Calculated properties

DFT-r2SCAN predicts that Sc3S4 (C2/m) has a Cv (T = 50 K) of 22.4 J/(mol K), a Cv (T = 100 K) of 78.4 J/(mol K), a Cv (T = 200 K) of 137.9 J/(mol K), a Cv (T = 298 K) of 156.1 J/(mol K), a Cv (T = 600 K) of 170.1 J/(mol K) and a Cv (T = 1000 K) of 172.9 J/(mol K).
DFT-r2SCAN gives CsPdF₃ (Pm3̄m) a Cv (T = 50 K) of 33.5 J/(mol K), a Cv (T = 100 K) of 72.5 J/(mol K), a Cv (T = 200 K) of 104.5 J/(mol K), a Cv (T = 298 K) of 114.5 J/(mol K), a Cv (T = 600 K) of 122.0 J/(mol K) and a Cv (T = 1000 K) of 123.5 J/(mol K).
DFT-r2SCAN gives Ag₃CrO₄F (P4̄3m) a Cv (T = 50 K) of 78.3 J/(mol K), a Cv (T = 100 K) of 125.1 J/(mol K), a Cv (T = 200 K) of 166.5 J/(mol K), a Cv (T = 298 K) of 186.3 J/(mol K), a Cv (T = 600 K) of 210.6 J/(mol K) and a Cv (T = 1000 K) of 218.7 J/(mol K).
r²SCAN+rVV10 gives CrMoSe₂S₂ (P6̄m2) a Cv (T = 50 K) of 24.0 J/(mol K), a Cv (T = 100 K) of 66.6 J/(mol K), a Cv (T = 200 K) of 114.6 J/(mol K), a Cv (T = 298 K) of 131.4 J/(mol K), a Cv (T = 600 K) of 144.6 J/(mol K) and a Cv (T = 1000 K) of 147.6 J/(mol K).